Computed values

monolayer SnSe<sub>2</sub> stacked on monolayer PtSeS was studied in r2SCAN+rVV10, where its binding energy E<sub>b</sub> equals 14.0 meV Å⁻², its vertical distance between the layers equals 3.36 Å and its interface dipole barrier equals -0.133 eV. Within r2SCAN+rVV10, WSeTe on WSi2N4 is found to have a binding energy E<sub>b</sub> of 19.41 meV Å⁻², a vertical distance between the layers of 3.562 Å and an interface dipole barrier of 0.145 eV. Within r2SCAN+rVV10, GaS on PbBi2Te4 is found to have a binding energy E<sub>b</sub> of 12.85 meV Å⁻² and a vertical distance between the layers of 3.554 Å. Within r2SCAN+rVV10, monolayer PbI<sub>2</sub> stacked on monolayer MoO<sub>3</sub> (remark: unreliable, as it has next to no gap) is found to have a binding energy E<sub>b</sub> of 6.94 meV Å⁻². Within r2SCAN+rVV10, monolayer MoSeTe stacked on monolayer PdSe<sub>2</sub> is found to have a binding energy E<sub>b</sub> of 16.39 meV Å⁻², a vertical distance between the layers of 3.51 Å and an interface dipole barrier of -0.152 eV. Within r2SCAN+rVV10, Mo0.5W0.5S2 on HfSeS is found to have a binding energy E<sub>b</sub> of 15.79 meV Å⁻², a vertical distance between the layers of 3.351 Å and an interface dipole barrier of -0.021 eV. monolayer PtSTe stacked on monolayer HfS<sub>3</sub> was studied in r2SCAN+rVV10, where its binding energy E<sub>b</sub> equals 16.3 meV Å⁻², its vertical distance between the layers equals 3.62 Å and its interface dipole barrier equals -0.0232 eV. Within r2SCAN+rVV10, monolayer ZrSSe stacked on monolayer PdSe<sub>2</sub> is found to have a binding energy E<sub>b</sub> of 14.41 meV Å⁻², a vertical distance between the layers of 3.281 Å and an interface dipole barrier of 0.126 eV.